First-principles data

The Li$_{\mathrm{Ca}}$ defect in ordered Sr$_{0.25}$Ca$_{0.75}$HfO$_{3}$ in Pm (Wyckoff site 1b, x = 0.98, y = 0.5, z = 0.91) was studied in r²SCAN with HSE06 band edges, where its photoluminescence linewidth at 300 K for recombination of a conduction-band electron with the defect in charge state 0 equals 0.68 eV. Within r²SCAN with HSE06 band edges, the O$_{\mathrm{N}}$ defect in chalcopyrite-type CuPN$_{2}$ is found to have a 300 K emission peak width (FWHM) for capture of a VBM hole by the -1 charge state of 0.37 eV. The F$_{\mathrm{Te}}$ defect in ordered CdTe$_{0.75}$S$_{0.25}$ in Pmn2$_{1}$ (Wyck. 2a, frac. coords. 0 0.16 0.62) was studied in r²SCAN+rVV10 with HSE06 band edges, where its 300 K emission peak width (FWHM) for capture of a VBM hole by the -1 charge state equals 0.36 eV. The Na$_{\mathrm{Ca}}$ defect in scheelite-type CaSeO$_{4}$ was studied in r²SCAN with HSE06 band edges, where its photoluminescence linewidth at 300 K for recombination of a conduction-band electron with the defect in charge state 0 equals 0.75 eV. Within HSE06, the V$_{\mathrm{N}}$ defect in sinoite (Si$_{2}$ON$_{2}$) (remark: further charges may be stable) is found to have a 300 K emission peak width (FWHM) for capture of a VBM hole by the -1 charge state of 0.81 eV. The N$_{\mathrm{Se}}$ defect in SrCa$_{2}$Se$_{3}$ in P-3m1 (2d position, fractional coordinates 1/3, 2/3, 0.82) was studied in r²SCAN+rVV10 with HSE06 band edges, where its photoluminescence linewidth at 300 K for recombination of a conduction-band electron with the defect in charge state 0 equals 0.45 eV. The Pb$_{\mathrm{C}}$ defect in 4H-SiC in P6$_{3}$mc (2b site (1/3, 2/3, 0.44)) was studied in DD-RSH-CAM, where its photoluminescence linewidth at 300 K for recombination of a conduction-band electron with the defect in charge state +1 equals 0.43 eV. W on B's site in h-BN in P63/mmc was studied in DD-RSH-CAM, where its 300 K emission peak width (FWHM) for capture of a VBM hole by the 0 charge state equals 0.69 eV. Within r²SCAN with HSE06 band edges, the V$_{\mathrm{Ta}}$ defect in Ca$_{4}$Ta$_{2}$O$_{9}$ in P2$_{1}$/c (4e Wyckoff site, (x, y, z) = (0.17, 0.51, 0.34)) is found to have a photoluminescence linewidth at 300 K for recombination of a conduction-band electron with the defect in charge state -4 of 0.61 eV. Within r²SCAN with HSE06 band edges, the N$_{\mathrm{O}}$ defect in Ca$_{2}$Al$_{2}$O$_{5}$ in Fmmm (16n site at (0.22, 0, 0.11)) is found to have a photoluminescence linewidth at 300 K for recombination of a conduction-band electron with the defect in charge state 0 of 0.74 eV. Within r²SCAN with HSE06 band edges, Al on Cu's site in AgCuAl2S4 in I-42m (remark: further charges may be stable) is found to have a 300 K emission peak width (FWHM) for capture of a VBM hole by the 0 charge state of 0.47 eV. Within r²SCAN with HSE06 band edges, the Li$_{\mathrm{Sr}}$ defect in ordered Sr$_{0.25}$Ca$_{0.75}$O in Pm-3m (remark: further charges may be stable) is found to have a photoluminescence linewidth at 300 K for recombination of a conduction-band electron with the defect in charge state 0 of 0.60 eV. Within r²SCAN with HSE06 band edges, O vacancy in inverse spinel Mg2SnO4 in Imma (site 8h at 0 0.02 0.24) (remark: further charges may be stable) is found to have a 300 K emission peak width (FWHM) for capture of a VBM hole by the +1 charge state of 0.70 eV. Within r²SCAN with HSE06 band edges, the Na$_{\mathrm{Ba}}$ defect in frankdicksonite (BaF$_{2}$) (remark: further charges may be stable) is found to have a photoluminescence linewidth at 300 K for recombination of a conduction-band electron with the defect in charge state 0 of 1.00 eV. Within r²SCAN with HSE06 band edges, Dy on Ag's site in Ag2GaAlO4 in P-3m1 (remark: further charges may be stable) is found to have a 300 K emission peak width (FWHM) for capture of a VBM hole by the +1 charge state of 0.36 eV. The F$_{\mathrm{O}}$ defect in ordered BaZr$_{0.5}$Ti$_{0.5}$O$_{3}$ in Fm-3m was studied in r²SCAN with HSE06 band edges (remark: further charges may be stable), where its 300 K emission peak width (FWHM) for capture of a VBM hole by the 0 charge state equals 0.64 eV. The Ni$_{\mathrm{Li}}$ defect in K$_{2}$LiGaF$_{6}$ in Fm-3m was studied in r²SCAN with HSE06 band edges (remark: further charges may be stable), where its 300 K emission peak width (FWHM) for capture of a VBM hole by the 0 charge state equals 0.80 eV. Within r²SCAN with HSE06 band edges, the Mg$_{\mathrm{i}}$ defect in β-Mg$_{2}$SiO$_{4}$ (remark: further charges may be stable) is found to have a 300 K emission peak width (FWHM) for capture of a VBM hole by the 0 charge state of 1.03 eV. Within r²SCAN+rVV10 with HSE06 band edges, the Cl$_{\mathrm{Se}}$ defect in CsAs$_{2}$Se$_{3}$ in Pnma (4c site (0.09, 0.25, 0.59)) is found to have a 300 K emission peak width (FWHM) for capture of a VBM hole by the 0 charge state of 0.38 eV. Within r²SCAN with HSE06 band edges, the N$_{\mathrm{O}}$ defect in Ba$_{2}$Hf$_{3}$O$_{8}$ in C2/m (Wyckoff 4i, at 0.09 0 0.4 in direct coordinates) is found to have a photoluminescence linewidth at 300 K for recombination of a conduction-band electron with the defect in charge state 0 of 0.68 eV. The Mo$_{\mathrm{Zr}}$ defect in ZrMo$_{2}$O$_{8}$ in C2/m was studied in r²SCAN+rVV10 with HSE06 band edges, where its 300 K emission peak width (FWHM) for capture of a VBM hole by the +1 charge state equals 0.60 eV. N on O's site in K3VO3S in P21/m (site 2e at 0.69 0.25 0.52) was studied in r²SCAN with HSE06 band edges (remark: further charges may be stable), where its photoluminescence linewidth at 300 K for recombination of a conduction-band electron with the defect in charge state 0 equals 0.64 eV. Within r²SCAN with HSE06 band edges, the Cu$_{\mathrm{Zn}}$ defect in zinc-blende ZnSe in F-43m (remark: further charges may be stable) is found to have a photoluminescence linewidth at 300 K for recombination of a conduction-band electron with the defect in charge state 0 of 0.26 eV. Within HSE06, interstitial Zr in ZrO2 in P42/nmc (remark: further charges may be stable) is found to have a 300 K emission peak width (FWHM) for capture of a VBM hole by the +3 charge state of 0.58 eV.